{"compound": "CsSiN2H", "space_group": "C2/c", "method": "r2SCAN", "magnetization M [Bohr magnetons per atom]": 0.00}
{"compound": "Fe2SeS3", "space_group": "P21", "method": "r2SCAN", "volumetric mass density [g/cm3]": 5.73, "formation energy with respect to competing phases [meV per atom]": 42, "cohesive energy Ec [eV atom⁻¹]": 3.88}
{"compound": "tetragonal ZnInGaTe4", "space_group": "I-4, tetragonal", "method": "r2SCAN+rVV10", "mean atomic volume [Å³ per atom]": 32.0}
{"compound": "carbon", "system": "2D sheet, -1.5% uniaxial strain along a shortest lattice vector", "method": "LDA", "softest optical mode frequency at q = 0 (negative if unstable) [1/cm]": 891.9}
{"compound": "SrInSn3", "space_group": "I4mm", "method": "a learned potential, harmonic, on a structure that the potential relaxed and DFT didn't", "lowest Γ-point optical phonon frequency from a machine-learned potential (negative if imaginary) [1/cm]": 35, "ML-potential frequency of the top Gamma-point phonon excluding the LO shift [1/cm]": 132, "phonon ω_min over cell-doubling q (ML potential, < 0 if imaginary) [1/cm]": -29, "most negative phonon frequency (MLIP, 0 if no imaginary modes) [1/cm]": -31, "MLIP maximum phonon frequency [1/cm]": 145}
{"compound": "orthorhombic Li4SnS3", "space_group": "Pmmn, orthorhombic", "method": "HSE06", "calculated direct gap Eg^dir [eV]": 1.78}
{"compound": "AgMoO2F4", "space_group": "P1", "method": "r2SCAN+U", "volumetric mass density [g/cm3]": 4.44, "formation energy with respect to competing phases [meV per atom]": 0}
{"compound": "CsHg2Cl3", "space_group": "P4/mmm", "method": "HSE06", "calculated band gap [eV]": 2.15}